Computed values

Calculations on Li₂Ac₃OsO₉ (P3̄m1, No. 164) with r²SCAN yield a Fermi-level density of states of 0.29 per eV per atom.

Calculations on Y₃AlN (Pm3̄m, No. 221) with r²SCAN yield a Fermi-level density of states of 0.40 per eV per atom.

Calculations on Y8As4S3 (C2/m) with r²SCAN yield a Fermi-level density of states of 0.45 per eV per atom.

With r²SCAN, we obtain for Zr2TiPd3 (Cmmm) a Fermi-level density of states of 0.70 per eV per atom.

With r²SCAN, we obtain for LaCuGe₃ (Cmmm, No. 65) a Fermi-level density of states of 0.30 per eV per atom.

With r²SCAN, we obtain for Y2Hf4Al3C3 (C2/c) a Fermi-level density of states of 0.32 per eV per atom.

Calculations on Ca₄Pd₄Si₃ (C2/c, No. 15) with r²SCAN yield a Fermi-level density of states of 0.35 per eV per atom.

Calculations on Ti12ZnAl3 (P4/mmm) with r²SCAN yield a Fermi-level density of states of 0.91 per eV per atom.

Calculations on Ca₂Ag₃Ga (Cm, No. 8) with r²SCAN yield a Fermi-level density of states of 0.55 per eV per atom.

Calculations on NbRh₃ (P6₃/mmc, No. 194) with r²SCAN yield a Fermi-level density of states of 0.60 per eV per atom.

Calculations on FePt₄ZnGa₂ (P4/mmm, No. 123) with r²SCAN yield a Fermi-level density of states of 0.27 per eV per atom.

Calculations on Pd₃Pt₃Au₂ (C2/m, No. 12) with r²SCAN yield a Fermi-level density of states of 1.29 per eV per atom.